Calculated properties

r2SCAN+U gives Fe11TiO16 (space group Pnnm) a cell volume V (56 atoms) of 604.8 Å³.

vdW-DF-cx gives LuCuTe2 (space group P3m1) a cell volume V of 106.6 Å³ and a number of formula units Z of 1.

r2SCAN gives AgBiP2O7 (space group P21/c) a cell volume V (Z = 4) of 590.5 Å³ and a volume per atom of 13.42 Å³.

MACE-MPA-0 (machine-learned potential) predicts that the potassium lithium lead oxide KLi$_3$PbO$_4$ (space group P-1, no. 2) has a cell volume V of 232.6 Å³ and a number of formula units Z of 2.

r2SCAN predicts that the Ba-Au-In compound Ba$_3$Au$_2$In (space group P4/mmm, no. 123) has a cell volume V of 203.6 Å³, a number of formula units Z of 1 and a volume per atom of 33.93 Å³.

r2SCAN predicts that the europium bismuth oxide Eu$_2$BiO$_2$ (space group I4/mmm, no. 139) has a cell volume V (10 atoms) of 226.6 Å³ and a volume per atom of 22.66 Å³.

r2SCAN gives the copper cadmium indium selenide CuCd$_2$InSe$_4$ (space group I-42m, no. 121) a cell volume V of 426.1 Å³ and a number of atoms in the cell of 16.

r2SCAN+rVV10 gives palladium silicide (space group P-62m, no. 189) a cell volume V of 125.7 Å³ and a number of atoms in the cell of 9.

PBEsol gives the calcium lutetium zirconium oxide CaLu$_2$ZrO$_6$ (space group R3, no. 146) a cell volume V (hexagonal axes, 30 atoms) of 403.9 Å³.

HSEsol gives the gallium tin sulfide Ga$_4$SnS$_4$ (space group Pa-3, no. 205) a cell volume V (Z = 8) of 1572 Å³.

r2SCAN predicts that ZnAg$_2$SiSe$_4$ (space group I-4, no. 82) has a cell volume V of 385.9 Å³, a number of formula units Z of 2 and a volume per atom of 24.12 Å³.

LDA predicts that MgAl3O (space group Pm-3m) has a cell volume V of 77.74 Å³ and a number of formula units Z of 1.

HSEsol predicts that CuIn4AlTe8 (space group P-42m) has a cell volume V of 459.6 Å³ and a number of atoms in the cell of 14.

BEEF-vdW gives zinc diphosphide (space group Pna2$_1$, no. 33) a cell volume V of 244.6 Å³, a number of formula units Z of 4 and a volume per atom of 20.38 Å³.

SevenNet-l3i5 (machine-learned potential) gives the scandium copper indium oxide ScCu$_2$InO$_4$ (space group C2/m, no. 12) a cell volume V of 218.0 Å³ and a number of formula units Z of 2.

HSE06 predicts that the neodymium aluminum silicide NdAlSi$_2$ (space group P-3m1, no. 164) has a cell volume V of 164.2 Å³ and a number of atoms in the cell of 8.